DFT results

Q: What does r2SCAN+rVV10 give for a-Ti0.43Nb0.29Si0.28O2.15 (remark: a learned potential made the glass)?
A: The vibrational entropy S_vib at 300 K is 2.04 k_B per atom and the vibrational zero-point energy is 82.1 meV per atom.